{"formula": "ZnPbSe2", "sg": "P3m1, no. 156", "xc": "DFT-PBE", "unit cell volume (Z = 1) [Å³]": 123.4, "volume per atom [Å³]": 30.85}
{"formula": "GdBa2SbO6", "sg": "Fm-3m, no. 225", "xc": "DFT-HSE06", "unit cell volume (Z = 4) [Å³]": 610.1}
{"formula": "TiPbO2Se", "sg": "P4/mmm, no. 123", "xc": "DFT-PBEsol", "unit cell volume [Å³]": 80.72, "number of atoms in the cell": 5}
{"formula": "Al4TiSc", "sg": "F-43m, no. 216", "xc": "DFT-r2SCAN", "unit cell volume (24 atoms) [Å³]": 406.6, "volume per atom [Å³]": 16.94}
{"formula": "TiPdTe2S2", "sg": "P2/m", "xc": "PET-OMat-S (machine-learned potential)", "unit cell volume (6 atoms) [Å³]": 138.7}
{"formula": "WY2N4", "sg": "Pnma, no. 62", "xc": "DFT-r2SCAN", "unit cell volume [Å³]": 392.0, "number of atoms in the cell": 28}
{"formula": "Tl2SeCl6", "sg": "Fm-3m, no. 225", "xc": "HSEsol", "unit cell volume (Z = 4) [Å³]": 942.1}
{"formula": "Sn4Ge6SiC", "sg": "Cm, no. 8", "xc": "PET-MAD-S 1.6 (machine-learned potential)", "unit cell volume (24 atoms) [Å³]": 575.2}
{"formula": "PdGe", "sg": "P2_13, no. 198", "xc": "r2SCAN+SOC", "unit cell volume (Z = 4) [Å³]": 125.6, "volume per atom [Å³]": 15.71}
{"formula": "Cu4NiIr", "sg": "P4/mmm, no. 123", "xc": "DFT-PBEsol", "unit cell volume [Å³]": 70.28, "number of formula units Z": 1}
{"formula": "AlRh2Sc6", "sg": "Immm, no. 71", "xc": "DFT-r2SCAN", "unit cell volume (Z = 4) [Å³]": 744.1}
{"formula": "ordered Cd0.5Zn0.5Se", "sg": "P3m1, no. 156", "xc": "rev-vdW-DF2", "unit cell volume (4 atoms) [Å³]": 106.2}
{"formula": "Ga9Ru3La2", "sg": "Cmcm, no. 63", "xc": "DFT-r2SCAN", "unit cell volume [Å³]": 983.9, "number of atoms in the cell": 56}
{"formula": "ordered Sn0.5Si0.5O2", "sg": "C222_1, no. 20", "xc": "MACE-MPA-0 (machine-learned potential)", "unit cell volume (24 atoms) [Å³]": 430.3, "volume per atom [Å³]": 17.93}
{"formula": "La4GeBiSe2", "sg": "P2/m", "xc": "r2SCAN+rVV10", "unit cell volume (8 atoms) [Å³]": 247.9}
{"formula": "Ba3SrCa4", "sg": "I4/mmm", "xc": "DFT-r2SCAN", "unit cell volume (16 atoms) [Å³]": 850.7, "volume per atom [Å³]": 53.17}
{"formula": "AlBe2LiS4", "sg": "Pc, no. 7", "xc": "HSEsol", "unit cell volume [Å³]": 262.4, "number of atoms in the cell": 16}
{"formula": "C14 Mn2Hf", "sg": "P6_3/mmc, no. 194", "xc": "BEEF-vdW", "unit cell volume [Å³]": 174.5, "number of atoms in the cell": 12}
{"formula": "Co4KO8", "sg": "R3m, no. 160", "xc": "DFT-r2SCAN", "unit cell volume (hexagonal axes, 39 atoms) [Å³]": 521.8}
{"formula": "NiSi2", "sg": "Fm-3m", "xc": "DFT-r2SCAN", "unit cell volume (12 atoms) [Å³]": 157.2}
{"formula": "ZrTa3B4", "sg": "Pmm2", "xc": "PET-OMat-S (machine-learned potential)", "unit cell volume (Z = 1) [Å³]": 94.87}
{"formula": "Y5PtAu4", "sg": "P4/mmm", "xc": "MACE-MPA-0 (machine-learned potential)", "unit cell volume [Å³]": 231.0, "number of atoms in the cell": 10}
{"formula": "TaIr2Al", "sg": "P4/mmm", "xc": "DFT-r2SCAN", "unit cell volume (4 atoms) [Å³]": 58.45, "volume per atom [Å³]": 14.61}
{"formula": "NiRh2Mg", "sg": "I-4m2, no. 119", "xc": "DFT-r2SCAN", "unit cell volume [Å³]": 107.1, "number of atoms in the cell": 8}